Calculated properties

With r2SCAN, we obtain for NiZn2 (Cmcm) a ⟨V_Bader⟩(Ni) of 12.7 Å³ and a ⟨V_Bader⟩(Zn) of 12.0 Å³.